Computed values

Si54H46 glass (1.704 g/cm3) was studied in r2SCAN with HSE06's shift (remark: a learned potential made the glass; this method failed a lab check: refractive index), where its refractive index at 633 nm equals 2.842. B61C27N12 glass (1.921 g/cm3) was studied in r2SCAN with HSE06's shift (remark: a learned potential made the glass; this method failed a lab check: refractive index), where its refractive index at 633 nm equals 2.653. Ga2O3–In2O3 glass (94 mol% Ga2O3, 6 mol% In2O3) was studied in r2SCAN with HSE06's shift (remark: a learned potential made the glass), where its refractive index at 633 nm equals 1.897. Within r2SCAN with HSE06's shift, (In2O3)0.418(SnO2)0.326(SiO2)0.255 glass (remark: a learned potential made the glass) is found to have a refractive index at 633 nm of 1.993.